{"compound": "LaMn2AlGaC", "space_group": "P4mm", "method": "DFT (PBEsol)", "cell volume V (6 atoms) [Å³]": 87.40}
{"compound": "cubic perovskite thallium manganese chloride", "method": "HSE06 hybrid DFT", "cell volume V (5 atoms) [Å³]": 128.9, "volume per atom [Å³]": 25.78}
{"compound": "Ge2Si", "space_group": "Pmn21", "method": "GFN1-xTB (tight binding)", "cell volume V (Z = 4) [Å³]": 282.3}
{"compound": "Sc3PtCu2", "space_group": "P4/mmm", "method": "HSE06 hybrid DFT", "cell volume V [Å³]": 105.0, "number of formula units Z": 1}